Q: What does r²SCAN give for LaNiIrGa2 [I-4m2]?
A: The energy above hull (E<sub>hull</sub>) is 34 meV/atom, the E<sub>coh</sub> per atom is 4.95 eV atom⁻¹, the Fermi-level density of states is 0.67 per eV per atom, the γ<sub>bare</sub> is 7.90 mJ/(mol K²), the mass density is 9.64 g/cm3 and the spin-orbit-corrected formation energy per atom is -0.669 eV atom⁻¹.

Q: What does r²SCAN give for Ag2ScF6 [Pnnm]?
A: The energy above hull (E<sub>hull</sub>) is 69 meV/atom, the E<sub>coh</sub> per atom is 4.20 eV atom⁻¹, the Fermi-level density of states is 0.10 per eV per atom, the γ<sub>bare</sub> is 2.16 mJ/(mol K²) and the mass density is 4.27 g/cm3.

Q: What does r²SCAN give for Mg<sub>2</sub>Rh<sub>3</sub> intermetallic [C2/m, no. 12]?
A: The energy above hull (E<sub>hull</sub>) is 34 meV/atom, the E<sub>coh</sub> per atom is 4.30 eV atom⁻¹, the Fermi-level density of states is 0.51 per eV per atom, the γ<sub>bare</sub> is 6.00 mJ/(mol K²) and the mass density is 7.45 g/cm3.

Task: estimate the r²SCAN result for ordered V<sub>3</sub>In<sub>0.5</sub>Al<sub>0.5</sub> [Pm-3, no. 200].
Answer: energy above hull (E<sub>hull</sub>) 86 meV/atom, E<sub>coh</sub> per atom 4.32 eV atom⁻¹, Fermi-level density of states 0.78 per eV per atom, γ<sub>bare</sub> 7.40 mJ/(mol K²) and mass density 6.15 g/cm3

Q: What does r²SCAN give for Pd8CuGa2 [Immm]?
A: The energy above hull (E<sub>hull</sub>) is 43 meV/atom, the E<sub>coh</sub> per atom is 4.21 eV atom⁻¹, the Fermi-level density of states is 0.54 per eV per atom, the γ<sub>bare</sub> is 14.0 mJ/(mol K²) and the mass density is 10.77 g/cm3.

Q: What does r²SCAN give for Fe<sub>3</sub>RhPt<sub>12</sub> intermetallic [P4/mmm, no. 123]?
A: The energy above hull (E<sub>hull</sub>) is 12 meV/atom, the E<sub>coh</sub> per atom is 5.70 eV atom⁻¹, the Fermi-level density of states is 0.92 per eV per atom, the γ<sub>bare</sub> is 34.6 mJ/(mol K²), the mass density is 18.42 g/cm3 and the spin-orbit-corrected formation energy per atom is -0.212 eV atom⁻¹.

Task: estimate the r²SCAN result for WRuIr<sub>6</sub> intermetallic [P4/mmm, no. 123].
Answer: energy above hull (E<sub>hull</sub>) 54 meV/atom, E<sub>coh</sub> per atom 7.28 eV atom⁻¹, Fermi-level density of states 0.82 per eV per atom, γ<sub>bare</sub> 15.52 mJ/(mol K²), mass density 20.93 g/cm3 and spin-orbit-corrected formation energy per atom -0.151 eV atom⁻¹

Task: estimate the r²SCAN result for ordered Hf<sub>0.5</sub>Zr<sub>1.5</sub>CS [P3m1, no. 156].
Answer: energy above hull (E<sub>hull</sub>) 0.0 meV/atom, E<sub>coh</sub> per atom 7.11 eV atom⁻¹, Fermi-level density of states 0.17 per eV per atom, γ<sub>bare</sub> 1.56 mJ/(mol K²), mass density 7.31 g/cm3 and spin-orbit-corrected formation energy per atom -1.537 eV atom⁻¹

Task: estimate the r²SCAN result for ordered Ba<sub>1.5</sub>Ca<sub>3.5</sub>Ga<sub>2</sub> [C2/m, no. 12].
Answer: energy above hull (E<sub>hull</sub>) 58 meV/atom, E<sub>coh</sub> per atom 2.57 eV atom⁻¹, Fermi-level density of states 0.57 per eV per atom, γ<sub>bare</sub> 9.45 mJ/(mol K²) and mass density 3.23 g/cm3

Q: What does r²SCAN give for La2RhPt3Ga4 [P-4m2]?
A: The energy above hull (E<sub>hull</sub>) is 0.0 meV/atom, the E<sub>coh</sub> per atom is 5.22 eV atom⁻¹, the Fermi-level density of states is 0.63 per eV per atom, the γ<sub>bare</sub> is 14.7 mJ/(mol K²), the mass density is 10.73 g/cm3 and the spin-orbit-corrected formation energy per atom is -1.046 eV atom⁻¹.

Task: estimate the r2SCAN+rVV10 result for In<sub>3</sub>Sn<sub>4</sub>Te<sub>8</sub> (indium tin telluride) [C2/m, no. 12].
Answer: energy above hull (E<sub>hull</sub>) 45 meV/atom, E<sub>coh</sub> per atom 3.09 eV atom⁻¹, Fermi-level density of states 0.35 per eV per atom, γ<sub>bare</sub> 12.6 mJ/(mol K²), mass density 6.53 g/cm3 and spin-orbit-corrected formation energy per atom -0.298 eV atom⁻¹

Task: estimate the r²SCAN result for Y<sub>5</sub>RhZn<sub>4</sub> intermetallic [P4/mmm, no. 123].
Answer: energy above hull (E<sub>hull</sub>) 11 meV/atom, E<sub>coh</sub> per atom 3.68 eV atom⁻¹, Fermi-level density of states 0.76 per eV per atom, γ<sub>bare</sub> 18.0 mJ/(mol K²) and mass density 6.09 g/cm3